First-principles data

PmTb3S6 [P2_1/m] / r²SCAN / V/N 23.8 Å3/atom
TaW3 [Immm], +2% biaxial (001) strain at constant perpendicular cell length / HSE / lowest ω_opt(Γ) (< 0 if imaginary) 150.7 cm^-1
La3In2Ga [P-3m1] / r²SCAN / number of electrons in occupied 5d states per La atom 2.2 / band center ε_5d − EF of occupied La states -1.79 eV / number of electrons in occupied 4f states per La atom 0.1 / band center ε_4f − EF of occupied La states -1.00 eV / number of electrons in occupied 5s states per In atom 1.2 / band center ε_5s − EF of occupied In states -5.39 eV
sapphire (alumina), Cl_O–O_i center / HSE / trap level Et − Ev (+2/+1) 0.88 eV / trap depth Ec − Et (+2/+1) 7.23 eV / trap level Et − Ev (+1/−1) 3.83 eV / trap depth Ec − Et (+1/−1) 4.27 eV
AuCd5Ga4 [R-3m] / PET-MAD-S 1.6 (machine-learned potential) / K0 59 GPa
BaPd2P2 [P4/mmm] / r²SCAN / Tc assuming an effective Coulomb repulsion μ* of 0.10 0.17 K / Tc assuming an effective Coulomb repulsion μ* of 0.16 0.00 K
Mg8Pt2Ge [C2/m] / r²SCAN / width of the energy range where the principal components of Re ε differ in sign 0.00 eV / average interband ε₂ between 800 and 2500 nm 42
amorphous Sb17Ge15Te47S21 / r²SCAN+rVV10 (remark: a learned potential made the glass) / ρ 4.97 g/cm³